Q: What does r2SCAN+U give for monoclinic barium manganese oxide (BaMn8O16) (space group No. 13)?
A: The occupation n_5p per Ba atom is 5.9, the occupied Ba 5p band centre relative to the VBM is -12.02 eV, the occupation n_3d per Mn atom is 4.8, the occupied Mn 3d band centre relative to the VBM is -4.96 eV, the occupation n_2p per O atom is 5.0 and the occupied O 2p band centre relative to the VBM is -4.24 eV.

Q: What does r2SCAN+rVV10 give for triclinic potassium thallium copper chloride (K2TlCu2Cl6) (space group No. 2)?
A: The J_s is 0.039 T and the spin polarisation at the Fermi level is -100 %.

Task: estimate the r²SCAN result for CuAlGeTe4 (space group I-4) (remark: signs depend on the cell's orientation).
Answer: second-harmonic generation coefficient d14 -256 pm/V and second-harmonic generation coefficient d31 -80.7 pm/V

Task: estimate the r2SCAN+rVV10 result for tetragonal ordered LaSb0.8As0.2 (space group No. 139).
Answer: density of states at the Fermi level 0.070 per eV per atom

Q: What does WC give for rhombohedral SbAlF6 (space group No. 148) (remark: without LO-TO splitting)?
A: The top zone-centre optical mode is 562 cm⁻¹.

Q: What does GGA-PBEsol give for K2ZrTiO6 (space group P2/m) (2 + 2 superlattice)?
A: The m_e* is 1.46 mₑ.

Task: estimate the GGA-PBEsol result for indium incorporated on the ruthenium sublattice (In(Ru)) (site 1 of 2) in orthorhombic intermetallic Ru2IrCo3 (space group No. 38) (1 in 12).
Answer: substitutional energy 0.75 eV

Q: What does r²SCAN give for tetragonal cesium cadmium titanium oxide (Cs2CdTiO4) (space group No. 82)?
A: The formation enthalpy is -2.26 eV atom⁻¹.

Task: estimate the r²SCAN result for orthorhombic yttrium vanadium oxide (Y3VO7) (space group No. 20).
Answer: V–O nearest-neighbor distance 1.76 angstrom and Y–O nearest-neighbor distance 2.20 angstrom

Q: What does r²SCAN give for monoclinic praseodymium erbium sulfide (PrEr3S6) (space group No. 11) (at 300 K)?
A: The lattice heat conductivity is 3.6 W/m·K, the isotopically pure lattice thermal conductivity is 3.6 W/m·K, the lattice thermal conductivity at a grain size of 100 nm is 2.3 W/m·K, the thermal diffusivity of the lattice is 2.2 mm²/s, the constant-volume heat capacity is 1.65 MJ/(m³ K) and the heat-capacity-weighted anharmonic linewidth (% of frequency) is 1.7.

Task: estimate the r2SCAN+rVV10 result for rhombohedral SrTeCl6 (space group No. 148).
Answer: energy above the convex hull 67 meV per atom, cohesive energy per atom 3.07 eV atom⁻¹, calculated density 3.10 g/cm^3 and ΔH_f (incl. SOC) -1.527 eV atom⁻¹

Q: What does r2SCAN+U give for Li2NiP2O7 (space group P21)?
A: The magnetic moment is 0.00 μ_B/atom.